First-principles data

* triclinic C10H12N2O8Te2 in P-1: HSE06+D3 unit cell volume (Z = 1) 371.9 Å³
* Al2PAs in R3m: SevenNet-l3i5+D3(BJ) (machine-learned potential) volume of the unit cell (hexagonal axes) 256.2 Å³, number of atoms in the cell 12
* CaCu5-type LaCu5 in P6/mmm: DFT-r2SCAN conventional cell volume 93.44 Å³, number of formula units Z 1
* orthorhombic hafnium tantalum silicide Hf2TaSi6 in C222: AM05 unit-cell volume (18 atoms) 272.1 Å³, volume per atom 15.12 Å³
* monoclinic barium thallium indium antimonide Ba4Tl3InSb4 in Cm: PET-OMat-S (machine-learned potential) unit cell volume 957.6 Å³, number of atoms in the cell 24
* ScZr2Pd2 in P4/mbm: DFT-r2SCAN volume of the conventional unit cell 198.2 Å³, number of atoms in the cell 10
* monoclinic magnesium diselenite in C2/c: PET-OMat-S+D3(BJ) (machine-learned potential) unit cell volume 430.3 Å³, number of atoms in the cell 32
* B1 plutonium monoantimonide: DFT-PBEsol unit cell volume 233.3 Å³, number of atoms in the cell 8, volume per atom 29.17 Å³